Computed values

- HfTiO4 (space group C2/m): PBE volume of the conventional unit cell (24 atoms) 311.4 Å³
- ordered In₀.₅Ga₀.₅S (space group P6̄m2): LDA volume of the conventional unit cell (8 atoms) 182.3 Å³
- FeMo₂Ta₃ (space group P4/mmm): PBEsol volume of the conventional unit cell 93.38 Å³, number of formula units Z 1
- AlInO₃ (space group Cmc2₁): rVV10 volume of the conventional unit cell 252.6 Å³, number of atoms in the cell 20